At the r²SCAN level, ScTi2Ni4Ge4 (scandium titanium nickel germanide) (space group Immm) shows a permittivity at 633 nm (ε1) of 8.0 and a permittivity at 633 nm (ε2) of 24.

According to HSE06+SOC, free holes in strontium zirconium selenide (space group Pnma) has a Seebeck coefficient at 300 K (doping 1e+18 per cm³) of 384 μV/K, a Seebeck coefficient at 300 K (doping 1e+19 per cm³) of 197 μV/K, a Seebeck coefficient at 300 K (doping 1e+20 per cm³) of 67 μV/K and a Seebeck coefficient at 300 K (doping 1e+21 per cm³) of 24 μV/K.

At the r²SCAN level, the Ca-Ni-Zn compound CaNi4Zn8 (space group I4/mmm) shows a reflectance (450 nm) of 55 %, a reflectance (550 nm) of 54 %, a reflectance (633 nm) of 56 % and a reflectance (650 nm) of 56 %.

At the r²SCAN level, Co71P18Y11 metallic glass (remark: a learned potential made the glass; this method failed its lab check) shows a vibrational thermal conductivity at 300 K of 0.69 W/(m K).

According to GGA-PBEsol, the Sr-Au compound SrAu5 (space group P6/mmm) has a lowest optical phonon at the zone centre (negative if imaginary) of 44.18 cm⁻¹, a resistivity from phonons at 300 K (in the basal plane) of 18.43 μΩ cm, a resistivity from phonons at 300 K (along c) of 6.625 μΩ cm, an electron-phonon coupling constant λ of 0.328 and an electrons' mean free path at 300 K of 12.48 nm.

According to r²SCAN, palladium diselenide (space group C2/c) (at 600 K) has a median speed (heat carriers along the best direction) of 1.5 km/s and a median lifetime (heat carriers along the best direction) of 11 ps.

At the r2SCAN+SOC level, ScInMo2O8 (scandium indium molybdenum oxide) (space group P-3m1) shows a valence spin splitting of 0.00 meV, a valence spin splitting coefficient α of 0.00 eV Å, a conduction spin splitting of 0.00 meV and a conduction spin splitting coefficient α of 0.00 eV Å.

According to HSE06+SOC, CaBi3O6 (space group R-3) has a undoped Seebeck coefficient with scattering by density of states (300 K) of 9 μV/K, a undoped Seebeck coefficient with scattering by density of states (600 K) of 16 μV/K and a undoped Seebeck coefficient with scattering by density of states (900 K) of 21 μV/K.

According to r²SCAN, CaLa2GaO (calcium lanthanum gallium oxide) (space group P4/mmm) has an elastic constant (C11) of 138 GPa, an elastic constant (C12) of 28.4 GPa, an elastic constant (C13) of 40.5 GPa, an elastic constant (C33) of 108 GPa, an elastic constant (C44) of 43.7 GPa and an elastic constant (C66) of 27.6 GPa.

At the r²SCAN level, Na2Zn(OH)4 (space group P21/c) shows an electron density of states mass of 0.45 m_e, an effective density of conduction states at 300 K of 7.6e+18 per cm³, a distance to the next conduction band of 2.05 eV, a hole mass of 11 m_e, a hole density of states mass of 16 m_e and an effective density of valence states at 300 K of 1.6e+21 per cm³.

At the r2SCAN+rVV10 level, Rb2PtCl6(111) (Fm-3m) on top of InSe(0001) (P63/mmc) shows a work of separation of 0.223 J/m², a shortest distance across of 3.45 Å and an interface dipole of -0.212 eV.

At the r²SCAN level, HfCrC (space group P-62m) shows a density of 11.5 g/cm³.

According to r²SCAN, RbHgPdF6 (space group C2) has an electron density of states mass of 14 m_e, an effective density of conduction states at 300 K of 1.2e+21 per cm³, a distance to the next conduction band of its spin of 0.95 eV, a distance to the conduction bottom of the other spin of 0.27 eV, a hole mass of 39 m_e and a hole density of states mass of 16 m_e.

At the r²SCAN level, Ba3PdSb2 (barium palladium antimonide) (space group Pnma) shows a shear modulus of 17.2 GPa and a Young's modulus of 43.7 GPa.

At the r²SCAN level, NaPF6·H2O (space group Pnna) (remark: has imaginary modes; without LO-TO splitting) shows a top optical phonon of 3795 cm-1.

At the r2SCAN+rVV10 level, MgCd7Te16 (magnesium cadmium telluride) (space group P-1) (temperature: 300) shows a lattice thermal conductivity along c at 300 K by the Boltzmann equation in r2SCAN of 0.77 W/(m K).